Computed values

When Nb2Rh2InSb [I-42d] is calculated with GGA-PBEsol, the conventional cell volume (24 atoms) is 459.4 Å³ and the volume per atom is 19.14 Å³. When Ni2AgAl3 [P2/m] is calculated with r2SCAN meta-GGA, the conventional cell volume is 78.82 Å³ and the number of formula units Z is 1. When IrPSe [P213] is calculated with rev-vdW-DF2, the conventional cell volume (12 atoms) is 199.7 Å³. When KNa2Au3BiSb [R3m] is calculated with r2SCANh, the conventional cell volume (hexagonal axes, 24 atoms) is 644.1 Å³. When Li3MnPt4Sn4 [P-43m] is calculated with GGA-PBEsol (remark: not the ground state), the conventional cell volume is 231.5 Å³ and the number of atoms in the cell is 12. When Mo3SbTe5 [P-3m1] is calculated with r2SCAN+D4, the conventional cell volume is 467.1 Å³ and the number of atoms in the cell is 18. We ran PET-OMAD-S (machine-learned potential) on Mo2Zn2C [P63/mmc] and found that its conventional cell volume is 140.0 Å³ and its number of atoms in the cell is 10. When SrLaAg2Ge2 [P-3m1] is calculated with PET-OMAD-S (machine-learned potential) (remark: doubtful: it relaxed to a cell whose proportions differ from the given one's by over 8%), the conventional cell volume is 142.2 Å³, the number of atoms in the cell is 6 and the volume per atom is 23.69 Å³. We ran PET-OMat-S (machine-learned potential) on WNb2C3 [Amm2] and found that its conventional cell volume is 136.0 Å³ and its number of formula units Z is 2. We ran HISS on Mg2Cd2Zn2SeS5 [P1] and found that its conventional cell volume (12 atoms) is 273.8 Å³. When Ni6SiGe [R-3m] is calculated with r2SCAN meta-GGA, the conventional cell volume (hexagonal axes) is 514.7 Å³ and the number of formula units Z is 6. We ran GGA-PBEsol on RuCo4Cu4 [I4/mmm] and found that its conventional cell volume (Z = 2) is 202.2 Å³. When MgHg2S3 [Cc] is calculated with GGA-PBEsol, the conventional cell volume is 586.2 Å³ and the number of formula units Z is 4. When CsGaTe2 [I-4m2] is calculated with r2SCAN+rVV10, the conventional cell volume is 287.2 Å³, the number of formula units Z is 2 and the volume per atom is 35.90 Å³. We ran GGA-PBEsol on La6Cu2SiGeSe14 [P3] and found that its conventional cell volume is 592.3 Å³ and its number of formula units Z is 1. When ScPtAg [I4mm] is calculated with SCAN, the conventional cell volume (6 atoms) is 104.5 Å³. We ran r2SCAN meta-GGA on Nb2SiC [P63/mmc] and found that its conventional cell volume is 111.4 Å³ and its number of formula units Z is 2. We ran GGA-PBEsol on Al2RuPd [Fm-3m] and found that its conventional cell volume is 215.1 Å³ and its number of formula units Z is 4. We ran r2SCAN+rVV10 on InSbSe3 [P21/m] and found that its conventional cell volume (Z = 2) is 269.1 Å³. When YMnAs [Cmcm] is calculated with GGA-PBE, the conventional cell volume is 477.1 Å³ and the number of atoms in the cell is 24. We ran r2SCAN meta-GGA on Li2MgSiO4 [I-42m] and found that its conventional cell volume (16 atoms) is 161.0 Å³ and its volume per atom is 10.06 Å³. We ran GGA-PBEsol on Ba2TaSnO6 [Fm-3m] and found that its conventional cell volume is 592.0 Å³ and its number of formula units Z is 4. We ran r2SCAN meta-GGA on Ca2Pt6SnB [R-3m] and found that its conventional cell volume (hexagonal axes, Z = 3) is 558.3 Å³. We ran r2SCAN+U on Mn4Fe3Nb3O20 [Cmmm] and found that its conventional cell volume (Z = 2) is 621.6 Å³ and its volume per atom is 10.36 Å³.